Simulation summary

| compound | symmetry | case | theory | remark | γ_surf [J/m²] | observed |
|---|---|---|---|---|---|---|
| Ti2C | No. 136 | (210) facet | DFT-r2SCAN | - | 2.29 | - |
| β-Cu2V2O7 | No. 15 | (011) facet, top layer O, then O and 3 O | DFT-r2SCAN | - | 0.56 | - |
| C15 TaV2 | No. 227 | (111) facet | DFT-r2SCAN | - | 2.92 | - |
| MnFe2Ni2 | No. 166 | (0001) facet, thickness t = 12.0 Å | HISS | doubtful: it includes the strain energy of another functional's geometry | 1.94 | - |
| YZrRe3Os | P63mc | (10-11) surface | DFT-r2SCAN | - | 2.71 | - |
| DyScS3 | No. 62 | (121) facet | DFT-r2SCAN | - | 0.74 | - |
| Ca3Au2AgIn3 | No. 189 | (10-10) facet, thickness t = 20.5 Å | r2SCAN+SOC | doubtful: it includes the strain energy of another functional's geometry | 0.94 | - |
| MgCdTe2 | No. 31 | (100) facet, thickness t = 11.4 Å | vdW-DF3-opt1 | doubtful: it includes the strain energy of another functional's geometry | 0.37 | - |
| Cd3ZnS3Se | No. 8 | (010) facet, thickness t = 6.1 Å | optB88-vdW | doubtful: it includes the strain energy of another functional's geometry | 0.48 | - |
| HfTa2 | No. 194 | (20-21) facet | DFT-r2SCAN | - | 2.30 | - |
| C24H28B2CaN16O2 | No. 2 | (1-11) facet, top layer H (out of CH2), then CN (out of C2H2N), H, C2H2N, CH2 (out of C2H2N), H, C2N, H, CH (out of CH2) and HO | r2SCAN+rVV10 | - | 0.27 | - |
| Mg3In2Se6 | No. 146 | (10-10) facet | r2SCAN+rVV10 | - | 0.58 | - |
| CaFe2O4 | Pnma | (101) surface, ending in O (out of FeO) over O, Fe (out of FeO) and Ca | r2SCAN+U | - | 1.36 | - |
| Ti3Co2 | No. 123 | (001) facet | DFT-r2SCAN | - | 1.82 | - |
| AgInS2 | No. 33 | (010) facet | DFT-r2SCAN | - | 0.42 | - |
| wurtzite HgSe | P63mc | (10-12) surface | r2SCAN+rVV10 | - | 0.35 | - |
| RaSr7Al12O24Se2 | No. 160 | (0001) facet | DFT-r2SCAN | may be polar | 1.35 | - |
| CuTiRuO6 | No. 33 | (010) facet | DFT-r2SCAN | - | 0.92 | - |
| AuCu4 | No. 87 | (110) facet, thickness t = 16.5 Å | DFT-r2SCAN | - | 1.69 | Cu0.8Au0.2 (alloy): mean surface energy 1.16 J/m² (1123 K) |
| Ca2HgZnS4 | I-4 | (101) surface | DFT-r2SCAN | perhaps lowered by a distortion | 0.49 | - |
| KLaTa2O7 | No. 38 | (010) facet | DFT-r2SCAN | - | 0.95 | - |
| SmPdSn | No. 62 | (001) facet, top layer Sm, then PdSn | DFT-r2SCAN | - | 1.40 | - |
| Th2Au | I4/mcm | (110) surface, ending in half a plane of Th over Th | DFT-r2SCAN | - | 1.36 | - |
| Ba(BF4)F | No. 11 | (11-1) facet | DFT-r2SCAN | - | 0.32 | - |
| Mg2CuNiGe2 | No. 72 | (010) facet, thickness t = 18.5 Å | OFR2 | doubtful: it includes the strain energy of another functional's geometry | 0.93 | - |
| tetragonal In2S3 | - | (110) facet, top layer a half-occupied layer of In, then In3S6 | DFT-r2SCAN | - | 0.40 | - |
| Ta3Mo | No. 139 | (100) facet, thickness t = 9.2 Å | r2SCAN+SOC | - | 2.66 | - |
| Ti2Ag5 | No. 139 | (110) facet, thickness t = 8.2 Å | DFT-HSE06 | doubtful: it includes the strain energy of another functional's geometry | 1.39 | - |
| Sr4Bi2Te | I-42d | (100) surface | r2SCAN+rVV10 | - | 0.62 | - |
| NaIn5S8 | No. 166 | (10-11) facet | r2SCAN+rVV10 | perhaps lowered by a distortion | 0.30 | - |
| Sc3Se2S2 | No. 12 | (201) facet, top layer Se, then Sc | DFT-r2SCAN | - | 0.57 | - |
| ScTiSbO6 | No. 163 | (11-20) facet, top layer 2 O, then O | DFT-r2SCAN | - | 1.29 | - |